Computed values

| Crystal | Space group | Case | Method | Remark | Surface energy per unit area [J/m^2] | experiment |
|---|---|---|---|---|---|---|
| WRh2 | I41/amd | (001) facet, d_slab = 11.5 Å | rev-vdW-DF2 | doubtful: it includes the strain energy of another functional's geometry | 3.51 | - |
| ZrSnO4 | P2/c | (010) facet | r2SCAN | - | 1.44 | - |
| TiV4W | C2/m | (310) surface | r2SCAN | - | 2.65 | - |
| HfBe2 | P6/mmm | (0001) facet | r2SCAN+rVV10 | - | 2.69 | - |
| filled skutterudite Co4SnSb12 | - | (110) facet, non-spin-polarized | r2SCAN | - | 0.75 | - |
| Ca5Pt2 | C2/c | (100) surface, ending in Ca over Pt | r2SCAN | - | 0.60 | - |
| YMgIr | P-62m | (0001) facet | r2SCAN | - | 1.40 | - |
| MgGa2SiN4 | I-42m | (110) facet | r2SCAN | - | 2.15 | - |
| Ta3Fe4AlSb2 | P3m1 | (0001) facet, non-spin-polarized | r2SCAN | may be polar | 1.83 | - |
| RbTlZnSiTe4 | I222 | (130) facet | r2SCAN | - | 0.25 | - |
| Mn15Co21Zn2 | P-1 | (010) facet | r2SCAN | - | 2.26 | - |
| Re2Be | I4/mcm | (001) facet | r2SCAN | - | 3.97 | - |
| CuAlTe2 | I-42d | (110) surface | r2SCAN | - | 0.39 | - |
| In2SeS | P2/m | (100) facet, d_slab = 9.3 Å | PBEsol | - | 0.49 | - |
| Na2ZnSiO4 (sodium zinc orthosilicate) | Pc | (011) facet | r2SCAN+rVV10 | may be polar | 0.95 | - |
| CaBeMn3O8 | R-3m | (10-14) facet | r2SCAN | may be polar | 0.94 | - |
| HgSb2 | P-3m1 | (01-12) facet | r2SCAN+rVV10 | perhaps lowered by a distortion | 0.45 | - |
| TiP2S6 | Fdd2 | (100) surface, ending in half a plane of S over S, P, 2 S, Ti, half a plane of S and S | r2SCAN | - | 0.17 | - |
| Zr3SnO8 | P1 | (111) facet | r2SCAN | - | 1.39 | - |
| alpha-Ta2C | P-3m1 | (01-11) surface | r2SCAN | - | 2.68 | - |
| Ir2PdSn4 | R-3m | (10-11) facet, d_slab = 3.6 Å | r2SCAN | - | 0.95 | - |
| Ti2NbSn | Cmcm | (001) facet, d_slab = 9.4 Å | MACE-MPA-0 (machine-learned potential) | - | 1.61 | - |
| BaAu3Ge | P4/nmm | (100) surface, ending in half a plane of Au over BaAuGe | r2SCAN | - | 0.60 | - |
| HfN (hafnium nitride) | P63/mmc | (20-21) facet | r2SCAN | - | 2.22 | - |
| Se (selenium) | Pm-3m | (111) facet, d_slab = 12.9 Å | r2SCAN+D3(BJ)-ATM | - | 0.46 | Se (P3121): mean surface energy 0.291 J/m² (sessile drop) |
| Fe7Ga5Al19 | Pm | (100) surface, no spin | r2SCAN | - | 1.50 | - |
| Pd3B2 | Pbcn | (001) facet | r2SCAN | - | 1.26 | - |
| BNO4 | P21 | (10-2) surface | r2SCAN+rVV10 | perhaps lowered by a distortion | 0.18 | - |
| La3Ni6Al2 | Im-3m | (211) facet | r2SCAN | - | 1.13 | - |
| Ca2SnS4 | Pnma | (100) surface | r2SCAN+rVV10 | - | 0.66 | - |
| Ca3Zn | Pnma | (010) facet, d_slab = 9.9 Å | HSE06 | doubtful: it includes the strain energy of another functional's geometry | 0.54 | - |
| Mn2Pt5Ga | Pbam | (010) surface | r2SCAN | - | 1.89 | - |